DFT results

| compound | space group | case | theory | remark | result |
|---|---|---|---|---|---|
| K2BiCrSe4 | P2/m | - | r2SCAN+rVV10 | - | mean atomic volume 26.8 Å3/atom |
| Li$_2$AlBO$_4$ | I$\bar{4}$ | - | HSE06 | - | computed band gap E$_g$ 7.96 eV |
| Ag$_8$In$_3$ | C2/m | - | r2SCAN | - | modulus of rigidity (G) 21.3 GPa; Young's modulus 59.3 GPa; lateral contraction ratio ν 0.39; D$_{calc}$ 9.86 g/cc; bulk modulus under hydrostatic loading 90.4 GPa; universal anisotropy index A^U 3.8 |
| TaNbWSi$_6$ | Fmm2 | - | r2SCAN | - | mean atomic volume 14.2 Å3/atom |
| Sc$_2$NiAg | Fm$\bar{3}$m | - | r2SCAN | - | unscreened intraband plasma energy 5.52 eV; lowest-energy plasmon 5.60 eV; total solar absorptance of an opaque surface 41 %; visible light transmittance of a 10 nm film 38 %; avg. Im ε$_{inter}$ for λ from 800 to 2500 nm 11 |
| Pd$_6$AgAu | C2/m | - | r2SCAN | - | plasma frequency ω$_p$ 4.45 eV; v$_F$,rms 3.43 ×10⁵ m/s; ρλ 11.6 ×10⁻¹⁶ Ω m²; min. plasma freq. 4.02 eV; ħω_p (max) 4.68 eV; electrical resistivity times electron mean free path (ρ·λ) for transport along the best axis 10.6 ×10⁻¹⁶ Ω m² |
| α-BeO | - | nearest-neighbor B$_{\mathrm{Be}}$–H$_{\mathrm{i}}$ pair | HSE06 | - | pair binding energy (B$_{\mathrm{Be}}^{•}$ + H$_{\mathrm{i}}^{•}$ -> (B$_{\mathrm{Be}}$–H$_{\mathrm{i}}$)$^{••}$, positive = bound) -0.68 eV; pair binding energy (B$_{\mathrm{Be}}^{•}$ + H$_{\mathrm{i}}$′ -> (B$_{\mathrm{Be}}$–H$_{\mathrm{i}}$)$^{×}$, positive = bound) 1.31 eV; pair binding energy (B$_{\mathrm{Be}}$′ + H$_{\mathrm{i}}$′ -> (B$_{\mathrm{Be}}$–H$_{\mathrm{i}}$)′′, positive = bound) 0.95 eV |
| Ag$_3$CuIn$_4$Te$_8$ | P$\bar{4}$ | p-type carriers | HSE06 + spin-orbit coupling | - | absolute Seebeck coefficient S(T = 600 K) at doping level N = 1e+18 cm⁻³ 541 uV/K; absolute Seebeck coefficient S(T = 600 K) at doping level N = 1e+19 cm⁻³ 345 uV/K; absolute Seebeck coefficient S(T = 600 K) at doping level N = 1e+20 cm⁻³ 162 uV/K; absolute Seebeck coefficient S(T = 600 K) at doping level N = 1e+21 cm⁻³ 58 uV/K |
| Mg$_2$ZrIn | P4/mmm | - | r2SCAN | metallic, and in good metals electrons carry most of the heat | κ$_e$ (Wiedemann–Franz, 300 K) 43 W m⁻¹ K⁻¹; K/G 1.48; longitudinal sound velocity v$_L$ 5.21 km/s; transverse sound velocity 3.10 km/s; mean sound velocity v$_m$ 3.44 km/s; characteristic Debye temperature Θ 368 K; amorphous limit of the lattice thermal conductivity 0.82 W m⁻¹ K⁻¹ |
| BaRh$_2$Sb | R$\bar{3}$m | - | r2SCAN+rVV10 | - | closest Rh–Sb contact distance 2.64 Å; closest Ba–Rh contact distance 3.24 Å |
| LaScIr$_2$Al | I$\bar{4}$m2 | - | r2SCAN | - | R(450 nm) 52 %; R(550 nm) 49 %; R(633 nm) 46 %; R(650 nm) 46 % |
| BaSr$_2$Zn | P4/mmm | - | MACE-MPA-0 (machine-learned potential) | - | B$_0$ 18 GPa |